{"compound": "CuNiPt2O6", "space_group": "Cmmm", "method": "r²SCAN+U", "cell volume V [Å³]": 210.8, "number of formula units Z": 2}
{"compound": "CdGa2Se4", "space_group": "R-3m", "method": "r²SCAN+D4", "unit cell volume (hexagonal axes, Z = 3) [Å³]": 525.4}
{"compound": "CaHfMoO6", "space_group": "P312", "method": "PBE", "unit cell volume [Å³]": 122.8, "number of formula units Z": 1, "volume per atom [Å³]": 13.64}
{"compound": "B2NP", "space_group": "R3m", "method": "SevenNet-l3i5 (machine-learned potential)", "remark": "doubtful: it relaxed to a cell whose proportions differ from the given one's by over 8%", "unit cell volume (hexagonal axes, Z = 3) [Å³]": 97.07, "volume per atom [Å³]": 8.089}
{"compound": "monoclinic niobium molybdenum silicide NbMoSi4", "space_group": "C2/m", "method": "HSE06", "unit-cell volume (12 atoms) [Å³]": 166.3}
{"compound": "orthorhombic potassium sodium hafnium telluride K2Na2HfTe4", "space_group": "C222", "method": "r2SCAN", "unit-cell volume (Z = 2) [Å³]": 757.9}
{"compound": "tetragonal Ge2STe", "space_group": "P4/mmm", "method": "revTPSS", "unit cell volume (4 atoms) [Å³]": 92.73}
{"compound": "monoclinic Lu4Te2SeS", "space_group": "P2/m", "method": "SOGGA", "conventional cell volume (8 atoms) [Å³]": 183.6, "volume per atom [Å³]": 22.95}
{"compound": "KCuF4", "space_group": "Cmc21", "method": "HSE06+D3", "unit cell volume (24 atoms) [Å³]": 331.2}
{"compound": "orthorhombic potassium copper zirconium selenide KCuZrSe3", "space_group": "Cmmm", "method": "HSE06", "unit-cell volume (24 atoms) [Å³]": 599.5}
{"compound": "Cd2HgZnS4", "space_group": "Cm", "method": "PET-OMat-S (machine-learned potential)", "unit cell volume [Å³]": 750.3, "number of formula units Z": 4}
{"compound": "cubic magnesium thallium nitride Mg6Tl2N", "space_group": "Fm-3m", "method": "AM05", "volume of the conventional unit cell (36 atoms) [Å³]": 693.6}
{"compound": "hexagonal IrCuAl2 intermetallic", "space_group": "P63mc", "method": "r2SCAN", "volume of the conventional unit cell [Å³]": 116.2, "number of formula units Z": 2}
{"compound": "orthorhombic silver gold oxide AgAuO2", "space_group": "Pmmm", "method": "WC", "volume of the conventional unit cell (Z = 1) [Å³]": 59.34}
{"compound": "orthorhombic hafnium zirconium niobium nitride HfZrNb6N8", "space_group": "Fmmm", "method": "r2SCAN", "unit cell volume [Å³]": 703.3, "number of atoms in the cell": 64}
{"compound": "Ba3PbCl4F4", "space_group": "P4mm", "method": "rev-vdW-DF2", "unit cell volume [Å³]": 269.0, "number of formula units Z": 1}
{"compound": "monoclinic C26H10F4S4", "space_group": "P21/c", "method": "HSE06+D3(BJ)", "cell volume V [Å³]": 1001, "number of formula units Z": 2}
{"compound": "hexagonal TaAl intermetallic", "space_group": "P-6m2", "method": "PBE", "conventional cell volume (2 atoms) [Å³]": 34.58, "volume per atom [Å³]": 17.29}
{"compound": "tetragonal ScRu2Al2 intermetallic", "space_group": "P4/mbm", "method": "r2SCAN", "volume of the unit cell (Z = 2) [Å³]": 153.0, "volume per atom [Å³]": 15.30}
{"compound": "orthorhombic ruthenium niobium tungsten carbide RuNb2WC4", "space_group": "Pmm2", "method": "MACE-MPA-0 (machine-learned potential)", "cell volume (8 atoms) [Å³]": 85.91}
{"compound": "rhombohedral aluminum titanium niobium nitride AlTi2NbN4", "space_group": "R3m", "method": "r2SCAN", "volume of the unit cell (hexagonal axes) [Å³]": 228.8, "number of atoms in the cell": 24}
{"compound": "hexagonal uranium tantalum boride UTa2B6", "space_group": "P6/mmm", "method": "r2SCAN", "cell volume V [Å³]": 88.11, "number of atoms in the cell": 9}
{"compound": "rhombohedral InBP2", "space_group": "R3m", "method": "LAK", "volume of the conventional unit cell (hexagonal axes, Z = 3) [Å³]": 226.8}
{"compound": "M'-yttrium tantalate", "space_group": "P2/c", "method": "r²SCANh", "unit cell volume (12 atoms) [Å³]": 146.4, "volume per atom [Å³]": 12.20}